Zr3S3SeTe2 in Cm, monoclinic (-1.5% biaxial strain in the (001) plane) was studied in r²SCAN+D3(BJ), where its longest distance from Zr to its first shell of neighbours equals 2.938 Å and its strain normal to the (001) plane equals 0.716 %.